Calculations on monoclinic LaLuO3 (P2/c, no. 13) ((2+2) SL) with DFT-HSE06 yield an E_form of -3.54 eV/atom. Calculations on Hf3W2C2N3 (R3m) with DFT-PBEsol yield an E_form of -0.92 eV/atom. With r2SCAN+rVV10, we obtain for Ge4TeSe3 (Pmn21) an E_form of -0.13 eV/atom. With DFT (LDA), we obtain for cubic SrCaAuSb (F-43m, no. 216) an E_form of -0.95 eV/atom. With r2SCAN+rVV10, we obtain for Rb3Ce2AcTe6 (C2/m) an E_form of -1.70 eV/atom. With PET-OMat-S (machine-learned potential), we obtain for tetragonal In4P2AsSb (P-4m2, no. 115) an E_form of -0.17 eV/atom. With DFT-r2SCAN, we obtain for hexagonal Ni3InGa2 (P6/mmm, no. 191) an E_form of -0.32 eV/atom. With DFT-r2SCAN, we obtain for orthorhombic ordered VSe0.5S0.5 (Pmc21, no. 26) an E_form of -0.83 eV/atom. Calculations on monoclinic SnPtO4 (P2/m, no. 10) with DFT-r2SCAN yield an E_form of -1.24 eV/atom. With OFR2, we obtain for cubic HgPd2Ag (Fm-3m, no. 225) an E_form of -0.16 eV/atom. As measured, GeO (phase not stated) has a formation enthalpy of -261.9 kJ/mol (298.15 K, brown form). With DFT-HSE06, we obtain for orthorhombic GeO (P212121, no. 19) an E_form of -1.09 eV/atom. Calculations on triclinic Cs8Zn11GeS16 (P1, no. 1) (without spin polarization) with DFT-r2SCAN yield an E_form of -1.11 eV/atom. With DFT-r2SCAN, we obtain for cubic Li2AuSn (F-43m, no. 216) an E_form of -0.55 eV/atom. With PET-OMat-S (machine-learned potential), we obtain for HfZrFe7 (C2/m) (2 + 2 superlattice) an E_form of -0.18 eV/atom. With DFT-HSE06, we obtain for monoclinic PbSn4ZnSe6 (P2/m, no. 10) (remark: doubtful: it includes the strain energy of another functional's geometry) an E_form of -0.42 eV/atom. Calculations on PtAu3Ga2 (Cmc21) with DFT-r2SCAN yield an E_form of -0.26 eV/atom.